Formula	Symmetry	Method	Result
Ti6VSiC4	No. 187	r2SCAN	volume of the unit cell 147.8 Å³; number of formula units Z 1; volume per atom 12.31 Å³
NiTi4S8	F-43m	r2SCAN	unit cell volume (Z = 4) 954.7 Å³
NiPd3Co4	C222	optPBE-vdW	cell volume (Z = 2) 205.7 Å³; volume per atom 12.86 Å³
LaRh	No. 225	PBE	unit-cell volume 200.6 Å³; number of formula units Z 4